Simulation summary

When Sr2FeGeO6 (space group Fm-3m) is calculated with r²SCAN+U, the highest zero-field quadrupole resonance frequency of the O nuclei is 2.31 MHz.
We ran r²SCAN+rVV10 on spinel Y2CdS4 and found that its highest zero-field quadrupole resonance frequency of the S nuclei is 4.86 MHz.
We ran r2SCAN on Sr2ScAsO6 (space group Fm-3m) and found that its highest zero-field quadrupole resonance frequency of the O nuclei is 1.79 MHz.